Simulation summary

| crystal | space group | case | method | remark | formation energy [eV] |
|---|---|---|---|---|---|
| Ti2PdNiSi4 | Pm | neutral Ti vacancy (11-fold site), 32-atom cell, from the pure elements | r²SCAN | doubtful: it includes the strain energy of another functional's geometry | 2.4 |